compound; space group; functional; result
Cd2HgSe3; No. 44; LDA; "unit-cell volume 325.7 Å³; number of formula units Z 2"
rock-salt SnSe; Fm-3m; LDA; unit-cell volume (8 atoms) 204.2 Å³